Computed values

| crystal | symmetry | method | cell volume V (8 atoms) [Å³] |
|---|---|---|---|
| FeRuPtAu5 | Pmm2, No. 25 | SOGGA | 124.1 |